First-principles data

Ti₃MoC₄ (space group R-3m)
functional: optB88-vdW
ΔEf: -0.78 eV atom⁻¹

EuBe2P2 (space group P-3m1)
functional: r²SCAN
Im ε_inter at ħω = 3 eV: 5.9
Im ε_inter at ħω = 5 eV: 10

ScCo₆Si₄ (space group P-6m2)
functional: r²SCAN
logarithmic volume derivative of the magnetic moment: 7.68
bulk modulus (K): 196 GPa

Be₄As₂Te (space group P4₂/nmc)
functional: r²SCAN
shear modulus: 55 GPa
Young's modulus: 132 GPa

full-Heusler HfPd₂In
functional: PET-OMat-S (machine-learned potential)
modulus of rigidity (Hill average): 35.14 GPa
E_Hill: 97.37 GPa
elastic modulus C11: 158.5 GPa
elastic modulus C12: 132.9 GPa
elastic modulus C44: 67.13 GPa
νH: 0.385

Ca₅Bi₂Sb₂ (space group Cmce)
functional: r2SCAN+rVV10
product of resistivity and electron mean free path along the least favourable axis: 644 ×10⁻¹⁶ Ω m²

TaB₂(10-11)/Gd₂O₃(110) interface
functional: r2SCAN+rVV10
remark: this method failed a lab check: work of separation
work of separation: 1.35 J/m^2

ScZr₂N₃ (space group P-3m1)
functional: r²SCAN
bulk elastic modulus: 246 GPa

LaSb (space group P4/mmm)
functional: r2SCAN+rVV10
magnitude of CQ(Sb): 354 MHz
highest Sb NQR frequency: 106 MHz

Ca3Te2S (space group P-3m1), electrons
functional: r2SCAN + spin-orbit coupling
thermoelectric power at 900 K and a carrier density of 1e+18 cm⁻³: -638 uV/K
thermoelectric power at 900 K and a carrier density of 1e+19 cm⁻³: -440 uV/K
thermoelectric power at 900 K and a carrier density of 1e+20 cm⁻³: -247 uV/K
thermoelectric power at 900 K and a carrier density of 1e+21 cm⁻³: -86 uV/K

Zr₃RhPt₂In₂Al (space group Amm2)
functional: r²SCAN
calculated VBM–CBM gap: 0.00 eV

NbON (space group P2₁/m)
functional: r²SCAN
mh* (∥ b): 1.1 mₑ
hole effective mass at 10° from the c axis: 1.3 mₑ
hole eff. mass (10° from bc-plane normal): 1.6 mₑ

LiHfRhGe (space group F-43m)
functional: GGA-PBEsol
modulus of rigidity (Hill average): 72.46 GPa
E_Hill: 187.9 GPa
elastic modulus C11: 209.4 GPa
elastic modulus C12: 126.8 GPa
elastic modulus C44: 105.5 GPa

NaCl-type BaTe
functional: r2SCAN+rVV10
bulk elastic modulus: 32 GPa
expt.: bulk modulus = 30.5 GPa (rock-salt)

(211)-oriented TaReB surface (space group Ima2)
functional: r²SCAN
surface energy: 3.20 J/m^2

La2Rh3GaGe4 (space group P-4m2)
functional: r²SCAN
ρ: 8.27 g/cm³

(101)-oriented YCu₄Al₈ surface (space group I4/mmm), terminated by a half layer of Al, with YCu₂Al₂ beneath
functional: r²SCAN
work function: 4.12 eV

K₃LiU₃S₈ (space group R-3m)
functional: r2SCAN+rVV10
electric field gradient (EFG) Vzz at potassium nuclei: -1.67 ×10²¹ V/m²
K-site field-gradient asymmetry parameter: 0.57
magnitude of CQ(K): 2.43 MHz
highest K NQR frequency: 1.28 MHz
electric field gradient (EFG) Vzz at lithium nuclei: 0.037 ×10²¹ V/m²
Li-site field-gradient asymmetry parameter: 0.00

P3221 SiO2(01-11) on I-42d CuAlTe2(110)
functional: r2SCAN+rVV10
closest atomic contact across the interface: 1.72 Å

FeNb₄Te₄ (space group Pbam)
functional: r2SCAN+rVV10
g(EF): 0.44 per eV per atom

CaRhGe₂ (space group C2/m), point defect V_Rh⁰, 32-atom cell
functional: HSE
density of states N(E) averaged over approximately EF ± 0.4 eV: 0.367 states/eV per atom

TaWGe (space group P-62m)
functional: r²SCAN
volume-normalized absorption cross section of a small nanosphere in water (400–700 nm): 8.7 μm²/μm³
volume-normalized absorption cross section of a small nanosphere in water (700–1350 nm): 3.1 μm²/μm³

Pd(001) on HfSiO4(100) (zircon structure)
functional: r2SCAN+rVV10
remark: this method failed a lab check: a work of adhesion's change between two substrates
work of separation: 1.10 J/m^2
adhesion energy Wad (capped at twice the metal's surface energy): 1.10 J/m^2
contact angle: 118 deg

Na₃AgAu₂F₆ (space group C2/m)
functional: HSE
remark: doubtful: it includes the strain energy of another functional's geometry
alloy formation enthalpy from the C2/m parent compounds NaAgF₂ and NaAuF₂: -14.11 meV per atom